Computed values

| Crystal | Symmetry | Theory | Result |
|---|---|---|---|
| AlTiMg2 | P4/mmm | PBEsol | conventional cell volume 72.43 Å³; number of atoms in the cell 4 |
| AuZn2YO4 | P-3m1 | r2SCAN | conventional cell volume (Z = 1) 111.6 Å³ |
| Ga5PdLa | P4/mmm | WC | conventional cell volume (Z = 1) 136.0 Å³; volume per atom 19.43 Å³ |
| cotunnite-type SrH2 | Pnma | B3LYP | conventional cell volume 182.9 Å³; number of atoms in the cell 12; volume per atom 15.24 Å³ |
| Cs2IBr8 | P-1 | r2SCAN+rVV10 | conventional cell volume 422.2 Å³; number of atoms in the cell 11; volume per atom 38.38 Å³ |
| La2AsN | P4/mmm | r2SCAN+D3(BJ) | conventional cell volume (Z = 1) 97.43 Å³; volume per atom 24.36 Å³ |
| AcBa2KO4 | P2/m | r2SCAN | conventional cell volume 162.4 Å³; number of atoms in the cell 8 |
| Ag2K5Se2Cl3 | R-3m | rev-vdW-DF2 | conventional cell volume (hexagonal axes) 1049 Å³; number of formula units Z 3 |
| L12 Pt3Zn | Pm-3m | r2SCAN | conventional cell volume (Z = 1) 59.08 Å³ |
| Ti2S3 | Cmc21 | r2SCAN | conventional cell volume (Z = 8) 701.6 Å³ |
| FeMn | P6mm | r2SCAN | conventional cell volume 81.16 Å³; number of formula units Z 3 |
| Sr2MnGe2OS6 | P-421m | r2SCAN | conventional cell volume 565.9 Å³; number of formula units Z 2 |
| NbZrCN | R3m | PET-MAD-S 1.6 (machine-learned potential) | conventional cell volume (hexagonal axes) 141.8 Å³; number of formula units Z 3 |
| AlGaS3 | Cmc21 | PET-OMat-S+D3(BJ) (machine-learned potential) | conventional cell volume 386.7 Å³; number of atoms in the cell 20 |
| ZnMg4O5 | I4/m | rigid-ion Morse (force field) | conventional cell volume 188.6 Å³; number of atoms in the cell 20 |
| GaIn3P4 | P3m1 | GFN1-xTB (tight binding) | conventional cell volume (16 atoms) 406.4 Å³ |
| Bi2Se3 | P21/m | HSE06 | conventional cell volume (10 atoms) 325.1 Å³ |
| Sn2PdPt3La2 | P3m1 | PBEsol | conventional cell volume (Z = 1) 171.3 Å³; volume per atom 21.41 Å³ |
| Al2NiCo | P4/mmm | PET-OMat-S (machine-learned potential) | conventional cell volume 47.36 Å³; number of formula units Z 1; volume per atom 11.84 Å³ |
| AlVTe2O8 | P21/c | HSE06 | conventional cell volume 651.8 Å³; number of atoms in the cell 48 |
| AuLaN | I4/mmm | r2SCAN | conventional cell volume (12 atoms) 249.6 Å³ |
| HgPbS2 | P3m1 | HSE06 | conventional cell volume (Z = 1) 107.6 Å³ |
| Fe4O5 | Cmcm | r2SCAN | conventional cell volume 351.4 Å³; number of formula units Z 4 |
| BaTe2 | I4/mcm | r2SCAN+rVV10 | conventional cell volume 463.2 Å³; number of atoms in the cell 12 |